First-principles data

TlMg$_2$SbO$_6$ (space group R3) was studied in r2SCAN+rVV10, where its unit cell volume (hexagonal axes, Z = 3) equals 344.4 Å³. LiCuGa$_2$S$_4$ (space group Fmm2) was studied in PET-OMat-S (machine-learned potential), where its unit cell volume equals 624.9 Å³ and its number of atoms in the cell equals 32.